formula & symmetry & functional & result \\
\hline
BaMg2S3 (barium magnesium sulfide) & #71 & r²SCAN & isochoric heat capacity (50 K) 35.4 J/(mol K); isochoric heat capacity (100 K) 81.6 J/(mol K); isochoric heat capacity (200 K) 123.6 J/(mol K); isochoric heat capacity (298 K) 136.8 J/(mol K); isochoric heat capacity (600 K) 146.4 J/(mol K); isochoric heat capacity (1000 K) 148.2 J/(mol K) \\
GdOs2CP & Cmcm & r²SCAN & vibrational entropy (50 K) 15.5 J/(mol K); vibrational entropy (100 K) 48.0 J/(mol K); vibrational entropy (200 K) 102.5 J/(mol K); vibrational entropy (298 K) 142.5 J/(mol K); vibrational entropy (600 K) 221.5 J/(mol K); vibrational entropy (1000 K) 283.0 J/(mol K) \\
SrNiRhP2 & I-4m2 & r²SCAN & energy above hull 68 meV/atom; cohesive energy 4.65 eV/atom; states at Fermi level 0.73 per eV per atom; unenhanced Sommerfeld coefficient 8.60 mJ/(mol K²); density 5.80 g/cm³ \\
Nb2O3 (niobium oxide) & #15 & r²SCAN & energy above hull 39 meV/atom; cohesive energy 6.82 eV/atom; states at Fermi level 0.22 per eV per atom; unenhanced Sommerfeld coefficient 2.60 mJ/(mol K²); density 6.87 g/cm³ \\